Simulation summary

YSc₆Se₈ (#225) was studied in DFT (r2SCAN), where its Bader volume averaged over Y sites equals 14.7 Å3, its Bader volume averaged over Sc sites equals 11.5 Å3 and its Bader volume averaged over Se sites equals 30.5 Å3.
Within r2SCAN+rVV10 with HSE06 band edges, R3m GeTe(112̄0) on a P4̄m2 AlInAs₂(001) [zincblende (100)] substrate is found to have a CBM of GeTe relative to AlInAs₂ of -0.19 eV.
Within hybrid DFT (HSE06), T′-phase Nd₂CuO₄ is found to have a formation energy per atom of -2.68 eV/atom.
Within HSE06 + spin-orbit coupling, conduction-band electrons in LiSi₂N₃ (#36) is found to have a Seebeck coefficient α for a doping density of 1e+18/cm³ at room temperature of -492 μV K⁻¹, a Seebeck coefficient α for a doping density of 1e+19/cm³ at room temperature of -297 μV K⁻¹, a Seebeck coefficient α for a doping density of 1e+20/cm³ at room temperature of -147 μV K⁻¹ and a Seebeck coefficient α for a doping density of 1e+21/cm³ at room temperature of -100 μV K⁻¹.
Pb4SnSe2Te3 (Imm2) was studied in LAK, where its cell volume per atom equals 36.1 A^3/atom.
SnPbSi (#44) (on the lattice of SnGeSi) was studied in SevenNet-l3i5 (machine-learned potential) (remark: without LO-TO splitting), where its highest Γ-point phonon frequency equals 530 cm^-1.
Ni₂Te₃Se (#12) was studied in r2SCAN+rVV10, where its interlayer distance in the bulk crystal equals 5.23 Å and its shortest distance between atoms in adjacent layers equals 3.37 Å.
NiRuF₆ (#148) was studied in r2SCAN+U, where its average Bader charge of Ni equals 1.55 e, its average Bader charge of Ru equals 2.24 e and its average Bader charge of F equals -0.63 e.
Within DFT (r2SCAN), YFeRh₄Ga₂ (#123) is found to have an average Bader charge of Y of 1.61 e, an average Bader charge of Fe of 0.74 e, an average Bader charge of Rh of -0.76 e and an average Bader charge of Ga of 0.35 e.
Within DFT (r2SCAN), Ba₃Sr₃Ca₈ (#12) is found to have a stiffness coefficient c46 of -0.2 GPa.
Within r2SCAN+U, Ba₂Cr₂Ti₄O₁₃ (#12) is found to have an O 2p orbital occupancy per atom of 5.0 and an occupied O 2p band center relative to the valence band maximum of -3.09 eV.
Within DFT (r2SCAN), As (Im-3m) is found to have a partial DOS of As 4s states at E_F per eV and As atom of 0.035 and a partial DOS of As 4p states at E_F per eV and As atom of 0.46.
ZnMnSn (#129) was studied in DFT (r2SCAN) (remark: not the ground state), where its ρ_calc equals 7.252 g/cm³, its mean nearest-neighbor separation equals 2.701 Å, its unit cell dimension a equals 4.155 Å, its c-axis lattice parameter equals 6.341 Å and its ⟨d⟩ from the Zn site to its 9 NNs equals 2.808 Å.
SrMg₂F₆ (#162) was studied in DFT (r2SCAN), where its average electron effective mass equals 0.55 mₑ.
Within r2SCAN+rVV10, PuICl₆ (#12) is found to have a b-axis hole effective mass of 1.1 mₑ.
Within DFT (r2SCAN), MnFeSi5 (Cmmm) is found to have a ρ_calc of 4.56 g/cm³, a decomposition energy ΔE_d (compound minus competing phases) of 71 meV atom⁻¹, an E_coh of 4.61 eV/atom and a DOS at the Fermi level of 0.20 per eV per atom.
Within hybrid DFT (HSE06), Li₃GeAs₃Te₇ (#146) is found to have a computed VBM–CBM gap of 1.43 eV.
AgAuF₄ (#140) was studied in GW (G0W0@r2SCAN), where its computed VBM–CBM gap equals 2.94 eV.
CoRuAg (I4mm) was studied in PET-OMat-S (machine-learned potential), where its compression modulus equals 141 GPa.
DyMo₆S₈ Chevrel phase was studied in DFT (r2SCAN), where its wavelength of the dip in reflectivity equals 460 nm and its reflectance at the dip equals 39 %.
Within DFT (r2SCAN), W-Si-Ti glass (19 at.% Si and 11 at.% Ti, balance W) (remark: a learned potential made the glass; some cells are partly ordered) is found to have a harmonic specific heat at 100 K of 0.109 J/g·K, a harmonic specific heat at 150 K of 0.137 J/g·K, a harmonic specific heat at 200 K of 0.152 J/g·K, a harmonic specific heat at 250 K of 0.160 J/g·K, a harmonic specific heat at room temperature of 0.165 J/g·K and a harmonic specific heat at 400 K of 0.171 J/g·K.
ZnFe2(SO4)4·14H2O (P-1) was studied in r2SCAN+U+rVV10, where its Zn 3d orbital occupancy per atom equals 10, its occupied Zn 3d band center relative to the valence band maximum equals -2.86 eV, its Fe 3d orbital occupancy per atom equals 5.6, its occupied Fe 3d band center relative to the valence band maximum equals -6.02 eV, its H 1s orbital occupancy per atom equals 0.4 and its occupied H 1s band center relative to the valence band maximum equals -6.98 eV.
Within SevenNet-0 (machine-learned potential), MnFe₂Co₂ (#42) (+1.12% shear strain between [010] and [001]) (remark: doubtful: it relaxed to a cell whose proportions differ from the given one's by over 8%) is found to have a strain-induced change in total energy of -0.036 meV atom⁻¹ and a σ_shear of -0.085 GPa.
Within DFT (PBEsol), WTi₃O₈ (#71) (+2.4% biaxial strain in the (001) plane) (remark: doubtful: the average over energy may be far from the value at the Fermi level itself, and can even change the other way) is found to have a density of electronic states g(E) within roughly 0.4 eV on either side of the Fermi level of 0.575 states/eV per atom.